Computed values

With r²SCAN+rVV10, we obtain for CuO3Se (P2_1/c) a separation of the two highest valence bands in the VBM spin channel of 0.00 eV. With r²SCAN+rVV10, we obtain for BiCsMn (P4/nmm) a separation of the two highest valence bands in the VBM spin channel of 0.00 eV. Calculations on CoCu2LaO7Ra2 (Pmmm) with r²SCAN+U yield a separation of the two highest valence bands in the VBM spin channel of 0.00 eV. With r²SCAN+U+rVV10, we obtain for FMoO (P3m1) a separation of the two highest valence bands in the VBM spin channel of 1.37 eV. With r²SCAN+rVV10, we obtain for MnNp3Rb2S8 (R3m) a separation of the two highest valence bands in the VBM spin channel of 0.06 eV. With r²SCAN+U, we obtain for Cl6CsNaU (P-31c) a separation of the two highest valence bands in the VBM spin channel of 0.00 eV and an energy separation between the spin-up and spin-down valence-band maxima of 1.56 eV. Calculations on PdSnF6 (R-3) with r2SCAN yield a separation of the two highest valence bands in the VBM spin channel of 0.00 eV. Calculations on Fe5Mn3O12 (P1) with r²SCAN+U yield a separation of the two highest valence bands in the VBM spin channel of 0.01 eV. With r²SCAN+U, we obtain for Mo6O24Zn7 (P-1) a separation of the two highest valence bands in the VBM spin channel of 2.26 eV. With r²SCAN+rVV10, we obtain for Ga4InS7 (Pmn2_1) a separation of the two highest valence bands in the VBM spin channel of 0.00 eV. Calculations on As2NiO6 (P-31m) with r²SCAN+U yield a separation of the two highest valence bands in the VBM spin channel of 0.04 eV. Calculations on Rb2YCu3F12 (C2) with r2SCAN yield a separation of the two highest valence bands in the VBM spin channel of 0.07 eV. With r²SCAN+U, we obtain for β-CrO4P (Cmcm) a separation of the two highest valence bands in the VBM spin channel of 0.00 eV. With r²SCAN+U, we obtain for GaIn2MnO6 (P1) a separation of the two highest valence bands in the VBM spin channel of 1.04 eV. With r²SCAN+U+rVV10, we obtain for Cl5InMnSn (C2/c) a separation of the two highest valence bands in the VBM spin channel of 0.06 eV. Calculations on CuLa2O6Zr (P2_1/m) with r2SCAN yield a separation of the two highest valence bands in the VBM spin channel of 0.12 eV. Calculations on La2Co2O3Se2 (I4/mmm) with r2SCAN yield a separation of the two highest valence bands in the VBM spin channel of 0.25 eV. With r2SCAN, we obtain for ZnAuF6 (R-3) a separation of the two highest valence bands in the VBM spin channel of 1.05 eV. Calculations on KCmTe4 (P4/nbm) with r²SCAN+rVV10 yield a separation of the two highest valence bands in the VBM spin channel of 0.54 eV.